* CeAl2PuO6 (space group C2, monoclinic): r2SCAN+U E_above_hull 3 meV per atom, calculated density 8.32 g/cm3
* Ca2Mn3O8 (space group C2/m, monoclinic): r2SCAN+U shifted to the HSE06 gap static index of refraction (electronic only) 2.20, clamped-ion dielectric permittivity ε(∞) 4.83, n(589 nm) 2.29, optical anisotropy Δn in the long-wavelength limit 0.169, optical birefringence at 589 nm 0.199, Abbe's number 17
* TlCaSeCl (space group R3m, rhombohedral): r2SCAN+rVV10 electron DOS mass mde 2.7 mₑ, 300 K effective density of conduction-band states NC 1.1e+20 cm^-3, ΔE to next CB 0.89 eV, hole effective mass 0.83 mₑ, hole density-of-states effective mass 0.99 mₑ, VB effective density of states at 300 K 2.5e+19 cm^-3
* W2C(010) [Pbcn]/Ag2GeO3(010) [P2_12_12_1] stack: r2SCAN+rVV10 with HSE06 band edges (remark: this method failed a lab check: a barrier's change between two metals on one substrate) Schottky barrier height for electrons 0.14 eV, Schottky barrier height for holes 1.10 eV
* MgLaCu2Ge2 (space group P-3m1, trigonal): PBEsol resistivity–mean free path product in the basal plane 16.19 10⁻¹⁶ Ω m², ρ × λ parallel to the c axis 14.41 10⁻¹⁶ Ω m², ν (Hill average) 0.251, speed of sound (longitudinal, polycrystalline) 4.966 km s⁻¹, polycrystalline shear wave velocity 2.865 km s⁻¹, Debye temperature from elastic wave velocities 361.4 K
* non-crystalline Co36Fe31Nb8P25: r2SCAN (remark: a learned potential made the glass) mass density (ρ) 7.547 g/cm3, average coordination number 11.801, mean bond length ⟨d⟩ 2.552 Å, E_form -0.229 eV/atom
* Co2AgCu (space group Cm, monoclinic): SevenNet-l3i5 (machine-learned potential) polycrystalline shear wave velocity 2.294 km s⁻¹, Debye temperature from elastic wave velocities 326.1 K
* CsBePaS4 (space group P21/m): r2SCAN+rVV10 band center ε_3p − E_VBM of occupied S states -2.25 eV
* Tl2HfBr5I (space group I4mm, tetragonal): rev-vdW-DF2 V/N 33.4 A^3/atom
* Zr3C (space group R-3m): r2SCAN λ_dip (reflectance) 600 nm, R at the reflectance dip 36 %
* rock-salt samarium bismuthide: r2SCAN+rVV10 optical absorption per unit volume of a small spherical particle in water between 400 and 700 nm 12 μm²/μm³, optical absorption per unit volume of a small spherical particle in water between 700 and 1350 nm 5.2 μm²/μm³
* tungsten monoboride (WB) (space group C2/c, monoclinic), Se_B defect, 1 in every 14 substituted: r2SCAN lattice constant a 3.200 Å, b 8.374 Å, c-axis lattice parameter 3.228 Å, mean dopant–neighbour distance over the 2 closest atoms 2.335 Å, lattice volume change on a per-atom basis 4.519 %
* Sc2ZnGa, (110) film, thickness ≈ 9 Å, Al substituted for the outermost Ga: r2SCAN calculated Eg 0.00 eV
* La2HfSe5(100) slab (space group Pnma, orthorhombic), top layer Se, then Se and 2 La, from the bulk band edges: HSE06 surface ionization potential (IP) 4.72 eV
* germanium phosphide (GeP) (space group R-3m, rhombohedral): r2SCAN+rVV10 ρ × λ (worst axis) 457 ×10⁻¹⁶ Ω m²
* Sn0.43Ga0.36Si0.21O1.82 glass: r2SCAN (remark: a learned potential made the glass) DC dielectric constant 11.099